GdMn3V4O12 (Im-3) by r²SCAN+U → energy of a vacancy of O in a face 3.07 eV